First-principles data

Crystal; Space group; Case; Method; Remark; Result
MgSn(BO3)2; R-3; Li on Mg's site; r2SCAN with HSE06 band edges; further charges may be stable; full width at half maximum of the emission band at 300 K for electron capture at charge 0 0.82 eV
CsAs2Se3; Pnma; selenium-site bromine, Wyckoff 4c, x = 0.09, y = 0.25, z = 0.59; r2SCAN+rVV10 with HSE06 band edges; -; full width at half maximum of the emission band at 300 K for hole capture at charge 0 0.35 eV
Be2Ge2AsP3; C2; arsenic vacancy; r2SCAN with HSE06 band edges; -; full width at half maximum of the emission band at 300 K for hole capture at charge -1 0.25 eV
Ag2GaAlTe4; I-4; gallium-site vanadium; r2SCAN+rVV10 with HSE06 band edges; -; full width at half maximum of the emission band at 300 K for hole capture at charge -1 0.26 eV
2H-MoS2; P6_3/mmc; molybdenum-site platinum; r2SCAN+rVV10 with HSE06 band edges; -; full width at half maximum of the emission band at 300 K for electron capture at charge 0 0.21 eV
CaCu2S2; P-3m1; sulfur-site fluorine; r2SCAN with HSE06 band edges; -; full width at half maximum of the emission band at 300 K for hole capture at charge -1 0.39 eV
BaTi5O11; P2_1/c; oxygen-site fluorine, 4e site (0.21, 0.57, 0.67); r2SCAN with HSE06 band edges; further charges may be stable; full width at half maximum of the emission band at 300 K for hole capture at charge 0 0.65 eV
α-PbO2-type GeO2; Pbcn; germanium-site aluminum; r2SCAN with HSE06 band edges; further charges may be stable; full width at half maximum of the emission band at 300 K for electron capture at charge 0 0.72 eV
ScWN3; P21/m; W on Sc's site; r2SCAN with HSE06 band edges; -; full width at half maximum of the emission band at 300 K for hole capture at charge +2 0.35 eV
Ca(OH)Cl; P63mc; interstitial H; r2SCAN with HSE06 band edges; -; full width at half maximum of the emission band at 300 K for hole capture at charge -1 0.79 eV
scheelite-type SrZnF4; -; strontium vacancy; r2SCAN with HSE06 band edges; -; full width at half maximum of the emission band at 300 K for electron capture at charge -1 1.02 eV
AgGaSiSe4; I-4; Eu on Ag's site; r2SCAN+rVV10 with HSE06 band edges; -; full width at half maximum of the emission band at 300 K for hole capture at charge -1 0.42 eV
Mg6SnO8; Fm-3m; tin antisite on the magnesium site; r2SCAN with HSE06 band edges; "further charges may be stable; The perfect crystal gains by a distortion that a defect or a carrier set off in another calculation, so it is probably unstable at 0 K, and these numbers are for the undistorted form"; full width at half maximum of the emission band at 300 K for hole capture at charge 0 0.78 eV
KLi4NbO5; P-1; potassium vacancy; r2SCAN with HSE06 band edges; further charges may be stable; full width at half maximum of the emission band at 300 K for electron capture at charge 0 0.78 eV
CdGeN2; I-42d; C on N's site; r2SCAN with HSE06 band edges; -; full width at half maximum of the emission band at 300 K for hole capture at charge -1 0.37 eV
Ga4TiO8; C2/m; oxygen-site nitrogen, Wyck. 4i, x/a = 0.35, y/b = 0, z/c = 0.54; r2SCAN with HSE06 band edges; -; full width at half maximum of the emission band at 300 K for electron capture at charge 0 0.67 eV